Calculated properties

## Ga2TeSSe [Cc]
SevenNet-l3i5 (machine-learned potential) results
enthalpy of formation: -0.50 eV atom⁻¹

## V4OF11 [P1]
r²SCAN+U results
enthalpy of formation: -3.11 eV atom⁻¹

## gamma-gallium monoselenide [R3m]
r²SCAN+rVV10 results
enthalpy of formation: -0.68 eV atom⁻¹
expt.: GaSe (phase not stated): formation enthalpy -161.2 kJ/mol, or -0.8354 eV/atom

## InTa7O19 [P-6c2]
r²SCAN results
enthalpy of formation: -2.96 eV atom⁻¹